DFT results

Lu2W3O12 (lutetium tungstate) in P-421m, No. 113 / r²SCANh / computed least direct gap: 5.59 eV / density: 6.55 g/cm³ / energy above competing phases: 19 meV/atom
CuInHfSeS2 in Cmcm, No. 63 / r²SCAN shifted to the HSE06 gap / computed onset above band gap: 0.29 eV / onset of direct absorption at 10 per μm: 2.62 eV / direct absorption at 589 nm: 5.9 per μm / efficiency of an ideal solar cell 0.5 μm thick by direct absorption: 23.8 %
SrRh2Ge2 in I4/mmm, No. 139 / r2SCAN meta-GGA / volume: 19.1 Å³/atom
TiOCl3 in P21 / HSE06 hybrid DFT / computed band gap: 3.72 eV
Zr4WZn3 in P4/mmm, No. 123 / r2SCAN meta-GGA / states at Fermi level with spin-orbit coupling: 0.59 per eV per atom / cohesive energy with spin-orbit coupling: 4.50 eV/atom
HgCd5O6 in C2/m, No. 12 / r2SCAN meta-GGA / colour CIELAB (L*): 55 / colour CIELAB (a*): 0.00 / colour CIELAB (b*): 0.00 / colour CIELAB (C*): 0.00
Nb3TeI4Cl3 in P3m1, No. 156 / r²SCAN+SOC / valence spin splitting: 32 meV / conduction spin splitting: 0.00 meV
NiAlSi in P4/nmm / r2SCAN meta-GGA / energy of formation: -0.48 eV/atom
Yb3Ir3Ga8 in Immm, No. 71 / r2SCAN meta-GGA / sizes of spin moments (with spin-orbit coupling, Yb): 0.15 μB / net spin moment (with spin-orbit coupling): 0.20 μB per formula unit
Na8Mn4O11 in P1, No. 1 / r²SCAN+U / hole mass (at 2° from a): 4.3 m_e / hole mass (at 19° from [01−1]): 12 m_e / hole mass (at 11° from [011]): 26 m_e
Sr2Zr3O8 in C2/m, No. 12, O vacancy, Wyck. 4i, x/a = 0.4, y/b = 0, z/c = 0.55 / DD-RSH-CAM (remark: further charges may be stable) / transition level above valence band (+2/+1): 4.60 eV / transition level below conduction band (+2/+1): 2.59 eV / transition level above valence band (+1/0): 5.51 eV / transition level below conduction band (+1/0): 1.68 eV
Bi2FeTiO6 in P1, No. 1 / HSE06 hybrid DFT / sizes of the largest moments within atomic spheres (Fe): 3.39 μB